{"compound": "Ag-Zn compound Ag4Zn", "space_group": "Immm", "method": "r2SCAN", "ρλ product along the least favorable axis [×10⁻¹⁶ Ω m²]": 9.68}
{"compound": "Hf-Ir-Pd-Al compound Hf3Ir2PdAl3", "space_group": "P-62m", "method": "r2SCAN", "ρλ product along the least favorable axis [×10⁻¹⁶ Ω m²]": 49.1}
{"compound": "TiRhPdAu", "space_group": "Pmmm", "method": "r2SCAN", "ρλ product along the least favorable axis [×10⁻¹⁶ Ω m²]": 44.7}
{"compound": "W-Ir-Al compound WIr2Al8", "space_group": "Immm", "method": "r2SCAN", "ρλ product along the least favorable axis [×10⁻¹⁶ Ω m²]": 147}